Calculated properties

Q: What does vdW-DF2 give for Al3PdCo2 (P-3m1) (remark: another spin order may be lower)?
A: The magnetic moment is 1.31 μB/formula unit.

Q: What does PBE+U give for CsMnTlF6 (Imma)?
A: The magnetic moment is 0.00 μB/formula unit.

Task: estimate the DFT (r2SCAN) result for B2 RhSc (Pm-3m).
Answer: magnetic moment 0.00 μB/formula unit

Q: What does DFT (r2SCAN) give for Au2Ca5Sb (I4/mcm)?
A: The magnetic moment is 0.38 μB/formula unit.